Calculated properties

| Crystal | Space group | Theory | Result |
|---|---|---|---|
| Ba7CaAl12GeO24 | R3m | r²SCAN | volume of the conventional unit cell (hexagonal axes, Z = 3) 2660 Å³; volume per atom 19.70 Å³ |
| Pt2B | P4/mmm | r²SCAN | volume of the conventional unit cell 38.86 Å³; number of atoms in the cell 3 |
| Al3Ga2As5 | Imm2 | WC | volume of the conventional unit cell (20 atoms) 459.5 Å³ |
| InBr | Pm-3m | MS0 | volume of the conventional unit cell 63.41 Å³; number of atoms in the cell 2; volume per atom 31.70 Å³ |
| Cs2H17 | Pmm2 | r²SCAN | volume of the conventional unit cell (Z = 2) 772.5 Å³ |
| Ge3C3Sb2 | P3 | r²SCAN+rVV10 | volume of the conventional unit cell 1619 Å³; number of atoms in the cell 80 |
| Rh5B4 | P6_3/mmc | r²SCAN | volume of the conventional unit cell 193.7 Å³; number of atoms in the cell 18; volume per atom 10.76 Å³ |
| CsTiSn2Cl8 | P-1 | r²SCAN+U+rVV10 | volume of the conventional unit cell 350.6 Å³; number of formula units Z 1; volume per atom 29.22 Å³ |
| Li4TiF7 | Imm2 | r²SCAN+U | volume of the conventional unit cell (24 atoms) 289.4 Å³ |
| Nb2Co3Ni | P6_3/mmc | r²SCAN | volume of the conventional unit cell (12 atoms) 156.4 Å³; volume per atom 13.03 Å³ |
| Ba4H4Se4I3Br | Cm | PET-OMat-S (machine-learned potential) | volume of the conventional unit cell (Z = 2) 1155 Å³ |
| NbMoCr2C2 | Pm | GGA-PBEsol | volume of the conventional unit cell 67.66 Å³; number of atoms in the cell 6; volume per atom 11.28 Å³ |